Simulation summary

MoAl5 in R-3c was studied in DFT (PBE), where its conventional cell volume (hexagonal axes, 36 atoms) equals 558.4 Å³ and its volume per atom equals 15.51 Å³.
Within r2SCAN+rVV10, Nb10O23I4 in Cmm2 is found to have a conventional cell volume (Z = 2) of 1205 Å³.
Within PBE+U, SrCr3O6 in C2/m is found to have a conventional cell volume of 457.6 Å³ and a number of atoms in the cell of 40.
CdHg2Zn3Te6 in Pmm2 was studied in DFT (r2SCAN), where its conventional cell volume equals 382.1 Å³ and its number of atoms in the cell equals 12.
Within HSE06+D3, 3R-WS2 in R3m is found to have a conventional cell volume (hexagonal axes) of 162.0 Å³ and a number of atoms in the cell of 9.
Within DFT (PBE), Rb2Pd3Te4 in Fddd is found to have a conventional cell volume of 2394 Å³, a number of formula units Z of 8 and a volume per atom of 33.25 Å³.
Cs2TlAlCl6 in Fm-3m was studied in hybrid DFT (HSE06), where its conventional cell volume equals 1276 Å³ and its number of atoms in the cell equals 40.
Within DFT (r2SCAN), ZrRu2C in R-3m is found to have a conventional cell volume (hexagonal axes) of 168.6 Å³ and a number of atoms in the cell of 12.
PdCo2 in Immm was studied in vdW-DF2 (remark: doubtful: it relaxed to a cell whose proportions differ from the given one's by over 8%), where its conventional cell volume (Z = 2) equals 83.25 Å³.
Within DFT (r2SCAN), CaB6 in Pm-3m is found to have a conventional cell volume (Z = 1) of 70.77 Å³ and a volume per atom of 10.11 Å³.
Na2BiSb in P21/c was studied in r2SCAN+rVV10, where its conventional cell volume (Z = 4) equals 480.2 Å³.
K2NaSbO4 in I-4 was studied in hybrid DFT (HSE06) (remark: doubtful: it relaxed to a cell whose proportions differ from the given one's by over 8%), where its conventional cell volume (16 atoms) equals 307.1 Å³.
Within MACE-MPA-0 (machine-learned potential), ZrNbGe2S8 in Immm is found to have a conventional cell volume of 506.1 Å³ and a number of formula units Z of 2.
Within DFT (r2SCAN), LaZrGe in P4/nmm is found to have a conventional cell volume of 155.8 Å³ and a number of atoms in the cell of 6.
Within GFN1-xTB (tight binding), Al3BP2As2 in Pmm2 is found to have a conventional cell volume (Z = 1) of 152.9 Å³.
TaTiW8 in P-1 was studied in DFT (r2SCAN), where its conventional cell volume equals 160.3 Å³ and its number of formula units Z equals 1.
Within DFT (PBEsol), Y2Pt2Zn in Immm is found to have a conventional cell volume of 200.1 Å³, a number of atoms in the cell of 10 and a volume per atom of 20.01 Å³.
Within DFT (r2SCAN), ZnHfO3 in Amm2 is found to have a conventional cell volume (10 atoms) of 168.3 Å³.
W4Sb2Se11 in P3 was studied in optB86b-vdW, where its conventional cell volume (17 atoms) equals 429.4 Å³.
Within PBEsol+D3(BJ), zinc-blende GeC in F-43m is found to have a conventional cell volume (8 atoms) of 94.62 Å³.
Within PET-MAD-S 1.6 (machine-learned potential), Tl3VSe4 in I-43m is found to have a conventional cell volume (Z = 2) of 481.5 Å³.
C12H10P2Te2 in P1 was studied in r2SCAN+D3(BJ)-ATM+SOC, where its conventional cell volume (26 atoms) equals 350.2 Å³.
KNaGaAlF6 in R3m was studied in DFT (r2SCAN), where its conventional cell volume (hexagonal axes) equals 403.2 Å³, its number of formula units Z equals 3 and its volume per atom equals 13.44 Å³.
Ga2AlTe4 in Fmm2 was studied in PET-OMat-S (machine-learned potential), where its conventional cell volume (28 atoms) equals 935.5 Å³.